Simulation summary

PBE+D3(BJ) gives LuLiH₂F₂ (space group R3m) a unit cell volume (hexagonal axes, 18 atoms) of 207.7 Å³ and a volume per atom of 11.54 Å³. PBE predicts that YbZr3Ag2 (space group P4/mmm) has a unit cell volume of 134.8 Å³ and a number of atoms in the cell of 6. PET-OMat-S (machine-learned potential) predicts that HfWO₅ (space group Pmn2₁) has a unit cell volume of 204.3 Å³ and a number of atoms in the cell of 14. LDA gives rutile tin(IV) oxide a unit cell volume of 73.17 Å³ and a number of formula units Z of 2.